Calculated properties

At the HSE level, Al4AsSb3 (Amm2) shows a mass per unit volume of 4.114 g/cm^3 and an average nearest-neighbor distance of 2.573 Å. According to r²SCAN, CsLiO2Zn (C2/c) has a mass per unit volume of 5.37 g/cm^3, an energy relative to the most stable decomposition products of 73 meV atom⁻¹ and a cohesive energy of 3.48 eV per atom. At the HSE06+D3 level, S51Sb2Sn25 (P3) shows a mass per unit volume of 4.71 g/cm^3 and an energy relative to the most stable decomposition products of 32 meV atom⁻¹. According to r²SCAN+rVV10, Cl2NTa (P63/m) has a mass per unit volume of 4.67 g/cm^3, an energy relative to the most stable decomposition products of 74 meV atom⁻¹ and a cohesive energy of 5.38 eV per atom. According to r²SCAN, InS2Se2Ta2 (Imm2) has a mass per unit volume of 7.17 g/cm^3, an energy relative to the most stable decomposition products of 10 meV atom⁻¹, a cohesive energy of 5.16 eV per atom and a total DOS at the Fermi energy of 0.34 per eV per atom. According to r²SCAN, Cu2Ga2Se3Te (C2) has a mass per unit volume of 5.66 g/cm^3, an energy relative to the most stable decomposition products of 14 meV atom⁻¹ and a cohesive energy of 3.42 eV per atom. According to r²SCAN, In5O4Sc (P2/m) has a mass per unit volume of 6.21 g/cm^3, an energy relative to the most stable decomposition products of 140 meV atom⁻¹, a cohesive energy of 4.34 eV per atom and a total DOS at the Fermi energy of 0.18 per eV per atom. At the r²SCAN level, HfAl3Si (Immm) shows a mass per unit volume of 5.68 g/cm^3, an energy relative to the most stable decomposition products of 70 meV atom⁻¹, a cohesive energy of 4.64 eV per atom and a total DOS at the Fermi energy of 0.34 per eV per atom. According to r²SCAN, rock-salt calcium telluride (non-spin-polarized) has a mass per unit volume of 4.28 g/cm^3 and a cohesive energy of 4.10 eV per atom. When CaTe (B1, Fm-3m) is measured, the density is 4.33 g/cm³. When CaTe (Fm-3m) is measured, the cohesive energy is 662 kJ/mol (heats of formation). At the r²SCAN level, MnNiZn (Cmcm) shows a mass per unit volume of 7.91 g/cm^3, an energy relative to the most stable decomposition products of 53 meV atom⁻¹, a cohesive energy of 3.30 eV per atom and a total DOS at the Fermi energy of 0.33 per eV per atom. At the r²SCAN level, BaLiSb (P63/mmc) shows a mass per unit volume of 4.58 g/cm^3, an energy relative to the most stable decomposition products of -66 meV atom⁻¹ and a cohesive energy of 3.20 eV per atom. According to r²SCAN+rVV10, trifluorosulfonium tetrafluoroborate (R3) has a mass per unit volume of 1.92 g/cm^3, an energy relative to the most stable decomposition products of 31 meV atom⁻¹ and a cohesive energy of 4.09 eV per atom.